First-principles data

Within r2SCAN meta-GGA, Cu3ZnSi (R-3m) is found to have an interband ε2 (0.5 eV) of 68, an interband ε2 (0.75 eV) of 49, an interband ε2 (1 eV) of 47, an interband ε2 (1.25 eV) of 63, an interband ε2 (1.5 eV) of 57 and an interband ε2 (2 eV) of 20.

Zr2Rh2Ga (Immm) was studied in r2SCAN meta-GGA, where its interband ε2 (0.5 eV) equals 57, its interband ε2 (0.75 eV) equals 44, its interband ε2 (1 eV) equals 35, its interband ε2 (1.25 eV) equals 26, its interband ε2 (1.5 eV) equals 24 and its interband ε2 (2 eV) equals 16.